When LaTlS2 in R3m, rhombohedral is calculated with r2SCAN+rVV10, the calculated Eg (direct) is 2.985 eV. We ran HSE06+SOC on electron carriers in BiSbTe3 in P2_1/m, monoclinic and found that its (S²σ/τ)_max at T = 300 K is 7.9 ×10¹⁰ W/(m K² s), its (S²σ/τ)_max at T = 600 K is 16 ×10¹⁰ W/(m K² s) and its (S²σ/τ)_max at T = 900 K is 20 ×10¹⁰ W/(m K² s). We ran HSE06+SOC on CuHg2AlS4 in I-4 and found that its thermopower of the undoped material at 900 K assuming DOS-proportional scattering is -712 μV/K. When SrBiO3 in P2_1/c, monoclinic is calculated with r²SCAN, the αe is 1.21, the stabilisation energy of the electron polaron is 59 meV, the electron polaron effective mass is 0.48 m₀ and the effective longitudinal optical phonon frequency is 48 meV. We ran r²SCAN on V2CoIr in P4/mmm, tetragonal and found that its color coordinate L* is 85, its a* is 0.00, its CIE b* is 1 and its CIELAB chroma C* is 1. When Hf4BN3 in Pm-3m, cubic is calculated with r²SCAN, the C11 is 526 GPa, the C12 is 113 GPa and the C44 is 162 GPa. When SrLaGaS4 in P2_1/m, monoclinic is calculated with r2SCAN+rVV10, the pressure derivative of the band gap is -83.7 meV/GPa, the calculated hydrostatic deformation potential of the gap (dE_g/dlnV) is 3.88 eV, the calculated volume deformation potential of the minimum direct band gap is 4.04 eV and the B is 46.4 GPa. We ran r2SCAN+DMFT at 600 K with J = 0.44 eV and a fixed double counting, paramagnetic on CoRuS4 in P2_1/c, monoclinic (j: 0.44, double counting: fixed, bands: r2scan, kelvin: 600) and found that its Eg (DMFT, paramagnetic) is 0.0 eV, its DMFT long-time local moment along one axis in the paramagnetic state, maximum over sites is 0.69 Bohr magnetons and its largest instantaneous local magnetic moment along one axis from DMFT is 1.37 Bohr magnetons. We ran r2SCAN+SOC on holes in InGaTe3 in Cc (remark: The undoped crystal's own electrons and holes change the coefficient by 10 μV/K or more up to 10¹⁸ per cm³ at 900 K, and the second set's often at heavier doping and lower temperature too. Those values hang on the gap, and on giving electrons and holes the same relaxation time. r2SCAN usually makes a gap too narrow. HSE06 gives these bands a gap of 1.18 eV) and found that its (S²σ/τ)_max at T = 300 K subject to abs(S) ≥ 100 μV/K is 3.5 ×10¹⁰ W/(m K² s) and its (S²σ/τ)_max at T = 600 K subject to abs(S) ≥ 100 μV/K is 14 ×10¹⁰ W/(m K² s). We ran r²SCAN on LaCo4B4 in P4_2/n, tetragonal and found that its formation enthalpy is -0.36 eV per atom. We ran r²SCAN on Ni3Rh13 in Amm2, orthorhombic and found that its orbital-resolved DOS at EF for Ni 3d (eV⁻¹ per Ni atom) is 1.05 and its orbital-resolved DOS at EF for Rh 4d (eV⁻¹ per Rh atom) is 1.15. When NbW3VC5 in P3m1, trigonal is calculated with LDA, the electronic density of states near the Fermi level (within about 0.2 eV) is 0.506 states/eV per atom. When calcium selenate (CaSeO4) in Cmce, orthorhombic is calculated with r²SCAN, the Pugh's ductility index (B/G) is 2.22, the P-wave velocity VP is 5.45 km/s, the transverse speed of sound is 2.89 km/s, the mean sound velocity vm is 3.23 km/s, the Debye temperature θD is 401 K and the minimal lattice thermal conductivity (k_min) is 1.1 W/(m·K). We ran r2SCAN+D3(BJ) on ordered ZrSe1.5Te0.5 in P3m1, trigonal and found that its electronic density of states near the Fermi level (within about 0.2 eV) is 0.155 states/eV per atom. When Sc2Fe2In in C2/m, monoclinic is calculated with r²SCAN, the orbital-resolved DOS at EF for Sc 3d (eV⁻¹ per Sc atom) is 0.74, the orbital-resolved DOS at EF for Fe 3d (eV⁻¹ per Fe atom) is 0.90, the orbital-resolved DOS at EF for In 5s (eV⁻¹ per In atom) is 0.026 and the orbital-resolved DOS at EF for In 5p (eV⁻¹ per In atom) is 0.25. When CaY2Ni4In2 in C2/m, monoclinic is calculated with r²SCAN, the orbital-resolved DOS at EF for Ca 3d (eV⁻¹ per Ca atom) is 0.22, the orbital-resolved DOS at EF for Y 4d (eV⁻¹ per Y atom) is 0.64, the orbital-resolved DOS at EF for Ni 3d (eV⁻¹ per Ni atom) is 0.54, the orbital-resolved DOS at EF for In 5s (eV⁻¹ per In atom) is 0.035 and the orbital-resolved DOS at EF for In 5p (eV⁻¹ per In atom) is 0.55. We ran r2SCAN+rVV10 on CuC6O4N8H4 in P-1, triclinic and found that its vibrational contribution to the free energy at 50 K is 159 meV/atom, its vibrational contribution to the free energy at 100 K is 158 meV/atom, its vibrational contribution to the free energy at 200 K is 150 meV/atom, its vibrational contribution to the free energy at 298 K is 138 meV/atom, its vibrational contribution to the free energy at 600 K is 77 meV/atom and its vibrational contribution to the free energy at 1000 K is -46 meV/atom. When La2PdTe in Cmcm is calculated with r2SCAN+rVV10, the Pd-site Vzz is -6.53 ×10²¹ V/m², the Pd quadrupolar asymmetry parameter ηQ is 0.42, the magnitude of e²qQ/h at the Pd site is 104 MHz, the Pd NQR frequency ν_NQR (highest line) is 30.3 MHz, the Te-site Vzz is -2.25 ×10²¹ V/m² and the Te quadrupolar asymmetry parameter ηQ is 0.99. We ran r2SCAN+rVV10 on Fm-3m Co2FeAl(100) on P4/mmm BaNb4O6(001) and found that its interface separation energy is 3.26 J m⁻², its minimum atom–atom distance between film and substrate is 1.94 Å and its ΔΦ (Co2FeAl relative to BaNb4O6) is 1.08 eV. When Sc2Pd9Sb in P4/mmm is calculated with r²SCAN, the average volume per atom is 15.8 Å^3/atom. We ran HSE06+SOC on holes in chalcopyrite CuBSe2 and found that its Seebeck coefficient at 600 K and a carrier concentration of 1e+18 cm⁻³ is 543 μV/K, its Seebeck coefficient at 600 K and a carrier concentration of 1e+19 cm⁻³ is 350 μV/K, its Seebeck coefficient at 600 K and a carrier concentration of 1e+20 cm⁻³ is 189 μV/K and its Seebeck coefficient at 600 K and a carrier concentration of 1e+21 cm⁻³ is 100 μV/K. We ran optB88-vdW on SrMgIn4Pd2 in Immm, orthorhombic (remark: doubtful: it includes the strain energy of another functional's geometry) and found that its formation enthalpy is -0.52 eV per atom. We ran HSE06 on CaZnF4 in I4_1/a, tetragonal and found that its calculated bandgap energy is 7.84 eV. When NiPtPb3 in Pnma is calculated with r²SCAN, the mass per unit volume is 12.75 g cm⁻³, the cohesive energy per atom is 3.82 eV per atom and the density of states at the Fermi level is 0.45 per eV per atom.